r2SCAN predicts that Co3 La3 Sb1 in P2_1/m, #11 has an electronic density of states N(E_F) with SO coupling of 0.66 per eV per atom.